{"compound": "ThHfN2Te", "space_group": "P2_1/m, monoclinic", "method": "r2SCAN", "energy above the convex hull [meV/atom]": 14, "cohesive energy (E_coh) [eV per atom]": 6.68, "mass per unit volume [g/cc]": 8.81, "ΔHf (incl. SOC) [eV per atom]": -1.845}
{"compound": "SrCa4P8", "space_group": "C2/m, monoclinic", "system": "Se incorporated on the P sublattice (Se_P), site 8j at 0.22 0.35 0.73, in the growth that favours it most", "method": "r²SCAN with HSE06 band edges", "E_f(q = +1, EF = E_VBM) [eV]": 0.34, "E_f(q = -1, EF = E_VBM) [eV]": 3.08}
{"compound": "Cs2Cr2O7", "space_group": "C2/c, monoclinic", "method": "r2SCAN", "size of the Cr NMR quadrupolar coupling CQ [MHz]": 10.9, "position of the highest-frequency peak in the chromium NQR spectrum [MHz]": 5.57}
{"compound": "ScSH (11-20) surface", "space_group": "P-6m2, hexagonal", "system": "5.2 Å film", "method": "LDA", "VBM depth below vacuum [eV]": 4.93}
{"compound": "Cu2MgGeS2Te2", "space_group": "Fmm2, orthorhombic", "system": "on the lattice of Cu2CdGeS2Te2", "method": "HISS", "calculated band gap [eV]": 1.47}
{"compound": "NaPrP2S6", "space_group": "P2_1/c, monoclinic", "method": "r2SCAN", "compression modulus [GPa]": 30}
{"compound": "ZrAu6Zn", "space_group": "C2/m, monoclinic", "method": "r2SCAN", "Fermi-level DOS including spin-orbit effects [per eV per atom]": 0.35}
{"compound": "C3H10NI", "space_group": "P2_1/m, monoclinic", "method": "r²SCAN+rVV10", "electron effective mass me* along the b direction [m0]": 0.69, "me* along [101] [m0]": 0.89, "electron effective mass along a direction 14° from [10−1] [m0]": 4.8}
{"compound": "Cu2ZrSn", "space_group": "P6_3/mmc, hexagonal", "system": "neutral vacancy on the Sn sublattice (V_Sn), Sn-rich", "method": "r2SCAN", "formation energy without structural relaxation [eV]": 2.61}
{"compound": "ScPd6Zn", "space_group": "P4/mmm", "method": "r2SCAN", "Sc-site Vzz [×10²¹ V/m²]": -0.92, "asymmetry parameter η of the Sc EFG tensor": 0.00, "size of the Sc NMR quadrupolar coupling CQ [MHz]": 4.87, "position of the highest-frequency peak in the scandium NQR spectrum [MHz]": 1.04, "Zn-site Vzz [×10²¹ V/m²]": 0.53, "asymmetry parameter η of the Zn EFG tensor": 0.00}
{"compound": "MgZn2Te3", "space_group": "Cc, monoclinic", "method": "r2SCAN", "powder d_eff [pm/V]": 28.2, "largest second-harmonic generation d coefficient for all-parallel polarisations [pm/V]": 40.3, "Miller's delta [pm/V]": 0.151}
{"compound": "Rb3IO5", "space_group": "Cmcm", "system": "electrons", "method": "r²SCAN+SOC", "thermoelectric power at 300 K and a carrier density of 1e+18 cm⁻³ [μV K⁻¹]": -428, "thermoelectric power at 300 K and a carrier density of 1e+19 cm⁻³ [μV K⁻¹]": -235, "thermoelectric power at 300 K and a carrier density of 1e+20 cm⁻³ [μV K⁻¹]": -82}
{"compound": "YSi/InAlAs2(110) interface", "method": "r²SCAN with HSE06 band edges", "remark": "this method failed a lab check: a barrier's change between two contacts on one III–V crystal; this method failed a lab check: a barrier's change between two nitrides or other such compounds on Si or Ge", "n-type barrier height [eV]": 0.30, "p-type barrier height [eV]": 1.06}
{"compound": "HgAl2Te4", "space_group": "I-4", "method": "r²SCAN, from the elastic constants", "polycrystalline P-wave velocity VP [km s⁻¹]": 3.14, "polycrystalline transverse sound velocity [km s⁻¹]": 1.80, "Debye temperature θD calculated from elastic constants [K]": 183}
{"compound": "SrCuBi", "space_group": "P-6m2, hexagonal", "method": "OFR2", "calculated band gap [eV]": 0.00}
{"compound": "V2PdC", "space_group": "P63/mmc", "method": "r2SCAN", "real part ε1 of the complex permittivity for 633 nm light": -7.8, "imaginary permittivity ε″ at 633 nm": 29}
{"compound": "MgNi4Ga3", "space_group": "R-3m", "method": "PBEsol", "mean density of states in a window of roughly ±0.2 eV centred on EF [states/eV per atom]": 0.439, "Voigt–Reuss–Hill shear modulus [GPa]": 53.57, "modulus of elasticity (Hill average) [GPa]": 143.6, "elastic constant C11 [GPa]": 259.0, "elastic constant C12 [GPa]": 114.4, "elastic constant C13 [GPa]": 87.59}
{"compound": "RbBi(SCN)4", "space_group": "P2_12_12, orthorhombic", "method": "HSE06", "electronic contribution to the dielectric constant": 3.85, "refractive index n": 1.96, "birefringence magnitude": 0.331, "sub-gap reflectivity R": 0.105, "electronic contribution to the polarizability [Å³ per formula unit]": 33.7}
{"compound": "ThNI", "space_group": "P4/nmm", "system": "interstitial Th", "method": "DD-RSH-CAM", "(4+/3+) transition level above the valence band [eV]": 1.18, "(4+/3+) transition level below the conduction band [eV]": 3.11, "(3+/1+) transition level above the valence band [eV]": 2.27, "(3+/1+) transition level below the conduction band [eV]": 2.02}
{"compound": "BaCr(PO4)2", "space_group": "P-3, trigonal", "method": "r²SCAN+U", "compression modulus [GPa]": 60}
{"compound": "AuAg2Sn", "space_group": "P4/mmm", "system": "In substituting for Ag, 1 in 16", "method": "r2SCAN", "a-axis length [Å]": 4.183, "length of lattice vector c [Å]": 4.371, "average of the 12 shortest interatomic distances from the doping site [Å]": 3.048, "relative change in mean atomic volume [%]": 1.217}
{"compound": "YPd", "space_group": "Pnma, orthorhombic", "method": "r2SCAN", "elastic constant C44 [GPa]": 38.1, "elastic constant C55 [GPa]": 27.5, "elastic constant C66 [GPa]": 34.7}
{"compound": "AgIrF5", "space_group": "C2/c, monoclinic", "method": "r2SCAN", "VB1–VB2 splitting in the spin channel of the VBM [eV]": 0.12}
{"compound": "a-Al0.6Hf0.4O1.7", "method": "r²SCAN+rVV10", "remark": "a learned potential made the glass", "harmonic specific heat at 100 K [J/g·K]": 0.139, "harmonic specific heat at 150 K [J/g·K]": 0.226, "harmonic specific heat at 200 K [J/g·K]": 0.301, "harmonic specific heat at 250 K [J/g·K]": 0.360, "harmonic specific heat at 300 K [J/g·K]": 0.406, "harmonic specific heat at 400 K [J/g·K]": 0.467}